Q: What does r²SCAN+rVV10, against HSE06's band edges give for an In_Sn center in Mg2HfSn3I14 (P1, #1) (remark: relaxed again to a c axis 9% shorter than its try's)?
A: The donor energy level below the bottom of the conduction band is 1.26 eV, the acceptor ionization energy ΔEA from the valence band edge is 1.14 eV and the min(ET − EV, EC − ET) for the deepest defect level is 1.01 eV.

Q: What does r2SCAN give for K5TcO6 (C2/m, #12)?
A: The EFG Vzz (Tc) is -1.58 ×10²¹ V/m², the Tc quadrupolar asymmetry parameter ηQ is 0.27, the absolute value of eQV_zz/h at the technetium nucleus is 4.94 MHz and the Tc NQR frequency ν_NQR (highest line) is 0.819 MHz.

Q: What does r²SCAN+rVV10 give for ThICl (P2_1/m, #11)?
A: The energy of cohesion is 4.69 eV per atom and the volumetric mass density is 6.87 g/cm3.

Q: What does r2SCAN give for Ca2AuAs2 (C2/m, #12)?
A: The gold 5d occupation number per atom is 9.7, the EF-referenced center of mass of the occupied Au 5d partial DOS is -5.66 eV, the arsenic 4s occupation number per atom is 1.8, the EF-referenced center of mass of the occupied As 4s partial DOS is -11.31 eV, the arsenic 4p occupation number per atom is 4.4 and the EF-referenced center of mass of the occupied As 4p partial DOS is -3.12 eV.

Q: What does r2SCAN give for Bi substituting for Ge in Ni5GeSi (P4/mmm) (1 in 4)?
A: The average DOS within approximately ±0.4 eV of the Fermi level is 0.386 states/eV per atom.

Q: What does HSE06 give for LuO2 (C2/m, #12)?
A: The calculated electronic band gap is 5.9 eV.

Q: What does r2SCAN give for Sr2CuZn (R3m, #160) (constrained to the Sr2PtZn lattice)?
A: The lowest optical-branch frequency at the BZ center (negative for an imaginary mode) is 64.88 cm^-1.

Q: What does r²SCAN + SOC give for n-type carriers in TbP (Fm-3m, #225) (remark: The undoped crystal's own electrons and holes change the coefficient by 10 μV/K or more up to 10²⁰ per cm³ at 300 K, up to 10²⁰ at 600 K and up to 10²¹ at 900 K, and the second set's often at heavier doping and lower temperature too. Those values hang on the overlap, and on giving electrons and holes the same relaxation time. r2SCAN can close a real gap. In the DFT code and without spin-orbit coupling, HSE06 gives these bands no gap)?
A: The S (300 K, doping 1e+18 cm⁻³) is -4 uV/K, the S (300 K, doping 1e+19 cm⁻³) is -4 uV/K, the S (300 K, doping 1e+20 cm⁻³) is -6 uV/K and the S (300 K, doping 1e+21 cm⁻³) is -14 uV/K.

Task: estimate the r2SCAN result for Er2Fe17C3 (R-3m, #166).
Answer: EFG Vzz (C) 0.85 ×10²¹ V/m² and C quadrupolar asymmetry parameter ηQ 0.43

Q: What does r2SCAN give for BaSi6N8 (Imm2, #44)?
A: The barium 5p occupation number per atom is 6.0, the DOS-weighted average of E − E_VBM over occupied Ba 5p states is -11.57 eV, the silicon 3p occupation number per atom is 1.3, the DOS-weighted average of E − E_VBM over occupied Si 3p states is -4.83 eV, the nitrogen 2p occupation number per atom is 4.6 and the DOS-weighted average of E − E_VBM over occupied N 2p states is -3.68 eV.

Q: What does MACE-MPA-0 (machine-learned potential) give for CuAl2-type FeGe2?
A: The lowest optical-branch frequency at the BZ center (negative for an imaginary mode) is 117.3 cm^-1.

Q: What does PBEsol+D3(BJ) give for Hg2ZnSb2 (P3m1, #156) ((0001) biaxial strain, ε = -0.5%)?
A: The average DOS within approximately ±0.2 eV of the Fermi level is 0.428 states/eV per atom.

Q: What does r2SCAN give for Eu3AuO6 (P-1, #2)?
A: The B/G is 2.34, the longitudinal wave speed cL is 4.83 km/s, the sound velocity vT (shear mode) is 2.52 km/s, the average acoustic velocity is 2.82 km/s, the T_Debye is 346 K and the glass limit of κ_lat is 0.93 W/(m K).

Task: estimate the HSEsol result for Mg4GeSe5 (I4/m, #87).
Answer: lowest optical-branch frequency at the BZ center (negative for an imaginary mode) -51.94 cm^-1

Q: What does r2SCAN give for a Mg_i center in fluorite-type CoSi2?
A: The binding energy of a single interstitial Mg atom is -1.45 eV, the single-Mg insertion potential is -0.72 V, the partial atomic volume of a single added Mg atom is 12.4 Å3 and the total magnetic moment of the cell with one extra Mg atom relative to the pristine cell is 0.00 μB.

Q: What does r2SCAN give for YAuGa5 (P4/mmm, #123)?
A: The density of electronic states at εF is 0.32 per eV per atom.